HoPdZn [P-62m] was studied in r2SCAN, where its L* equals 77, its a* coordinate in CIELAB color space equals 7, its b* (CIELAB color) equals 4 and its metric chroma C*_ab equals 8.
Ca₂MgAg₃Zn₄ [P-4m2] was studied in r2SCAN, where its L* equals 93, its a* coordinate in CIELAB color space equals -1, its b* (CIELAB color) equals 7 and its metric chroma C*_ab equals 7.
Within r2SCAN, VPt₅P [P4/mmm] is found to have a L* of 80, an a* coordinate in CIELAB color space of 1, a b* (CIELAB color) of -3 and a metric chroma C*_ab of 3.
Within r2SCAN, DyZn [Pm-3m] is found to have a L* of 77, an a* coordinate in CIELAB color space of 1, a b* (CIELAB color) of 2 and a metric chroma C*_ab of 2.
Within r2SCAN, Ca₂RhIr₃As₄ [P-4m2] is found to have a L* of 75, an a* coordinate in CIELAB color space of 3, a b* (CIELAB color) of 9 and a metric chroma C*_ab of 9.
HfCuGaAl [Pmmm] was studied in r2SCAN, where its L* equals 75, its a* coordinate in CIELAB color space equals 1, its b* (CIELAB color) equals -3 and its metric chroma C*_ab equals 3.
WRuAl [Cmcm] was studied in r2SCAN, where its L* equals 77, its a* coordinate in CIELAB color space equals -4, its b* (CIELAB color) equals -2 and its metric chroma C*_ab equals 4.
Within r²SCAN+rVV10, BaSr₂Zn₂Si₂ [R-3m] is found to have a L* of 72, an a* coordinate in CIELAB color space of -5, a b* (CIELAB color) of 3 and a metric chroma C*_ab of 6.
CaAu₂ZnGa [I-4m2] was studied in r2SCAN, where its L* equals 89, its a* coordinate in CIELAB color space equals 1, its b* (CIELAB color) equals 5 and its metric chroma C*_ab equals 5.
MnNiZn₂ [I4/mmm] was studied in r2SCAN, where its L* equals 77, its a* coordinate in CIELAB color space equals 0.00, its b* (CIELAB color) equals 0.00 and its metric chroma C*_ab equals 0.00.
SrMgSn3 [I-4m2] was studied in r2SCAN, where its L* equals 81, its a* coordinate in CIELAB color space equals -3, its b* (CIELAB color) equals -4 and its metric chroma C*_ab equals 5.
BaLaB12 [Fm-3m] was studied in r2SCAN, where its L* equals 58, its a* coordinate in CIELAB color space equals -7, its b* (CIELAB color) equals -4 and its metric chroma C*_ab equals 8.
Ga7Sn6 [R-3m] was studied in r2SCAN, where its L* equals 95, its a* coordinate in CIELAB color space equals 0.00, its b* (CIELAB color) equals -1 and its metric chroma C*_ab equals 1.
Y₃RhIr₂Ga₂Sn [Amm2] was studied in r2SCAN, where its L* equals 74, its a* coordinate in CIELAB color space equals 0.00, its b* (CIELAB color) equals -7 and its metric chroma C*_ab equals 7.
Within r2SCAN, Ti₆CP₂ [C2/m] is found to have a L* of 76, an a* coordinate in CIELAB color space of 0.00, a b* (CIELAB color) of 3 and a metric chroma C*_ab of 3.
Within r2SCAN, Ta₂Mn [Cmcm] is found to have a L* of 82, an a* coordinate in CIELAB color space of 0.00, a b* (CIELAB color) of 0.00 and a metric chroma C*_ab of 0.00.